Calculated properties

r²SCAN run on BaPdF₄ (I4/mcm), F 1s core level, reference: LiF, in space group 225 finished: core-level shift = 1.83 eV, initial-state contribution to the core-level shift = 3.21 eV, screening contribution to ΔEB = -1.38 eV
PBEsol+DMFT at 600 K, paramagnetic run on spinel CoRh₂O₄, double counting: following, bands: pbesol, kelvin: 600 finished: Eg (DMFT, paramagnetic) = 2.1 eV, largest PM-state long-lived site magnetic moment along one axis calculated with DMFT = 2.86 μ_B, maximum root-mean-square z component of the instantaneous local moment in DMFT = 2.89 μ_B
HSE run on PuCBr (C2/m) finished: calculated band-gap energy = 0.00 eV
HSE run on ZnSe, indium at the zinc position paired with lithium at the zinc position finished: total spin moment for q = 0 = 0 μ_B